Calculated properties

[BLYP] tetragonal SrC2: energy of formation = -0.2 eV/atom; vs experimental value: formation enthalpy = -18 kcal/mol (298 K)